rev-vdW-DF2 gives ZrSn2S3Se3 in No. 146 a cell volume V (hexagonal axes, 27 atoms) of 673.3 Å³.
vdW-DF2 gives Mg5S3Se2 in Cm a cell volume V of 502.4 Å³, a number of formula units Z of 2 and a volume per atom of 25.12 Å³.